Computed values

trigonal CaPt(PO4)2 (P-3, No. 147) / r2SCAN / conduction-band effective mass parallel to the ab plane 8.7 m0 / electron effective mass along c 6.5 m0
triclinic V2O3 (P1, No. 1) / r²SCAN+U / conduction-band effective mass at 12° from [10−1] 14 m0 / effective electron mass along a direction 12° from [010] 26 m0
CaGa2GeO6 (C2/c) / r2SCAN / effective electron mass at 6° to the ab-plane normal 0.38 m0 / effective electron mass m*e (⊥ to that direction) 0.39 m0
monoclinic Na2ZnSnO4 (P2/m, No. 10) / r2SCAN / effective electron mass at 4° to the ab-plane normal 0.39 m0 / effective electron mass m*e (⊥ to that direction) 0.31 m0
orthorhombic BaPuS3 (Pnma, No. 62) / r²SCAN+rVV10 / conduction-band effective mass along a 4.6 m0 / electron effective mass along c 6.3 m0 / electron m* (∥ b) 6.8 m0
Sc2I2Cl (C2/m) / r²SCAN+rVV10 / electron m* (∥ b) 1.4 m0 / conduction-band effective mass at 4° from [10−1] 3.1 m0 / conduction-band effective mass at 24° from [101] 6.0 m0
trigonal Ca3Co2H12 (P-3m1, No. 164) / r2SCAN / conduction-band effective mass parallel to the ab plane 0.93 m0 / electron effective mass along c 1.7 m0
Fe2PdBr8 (C2/m) / r²SCAN+U+rVV10 / electron m* (∥ b) 18 m0 / conduction-band effective mass at 18° from [101] 30 m0
monoclinic CH4N8O4 (Pc, No. 7) / r²SCAN+rVV10 / me* at 9° from the (100) plane normal 2.3 m0 / electron effective mass in a direction tilted 9 degrees from the c axis 16 m0
Y2UO6 (Immm) / r2SCAN / conduction-band effective mass along a 1.3 m0 / electron m* (∥ b) 26 m0
monoclinic NaCaTiCl6 (C2/c, No. 15) / r²SCAN+U+rVV10 / conduction-band effective mass along a 7.4 m0 / electron m* (∥ b) 8.7 m0
Ce2SiO4Se (Pbcm) / r²SCAN+U / electron m* (∥ b) 29 m0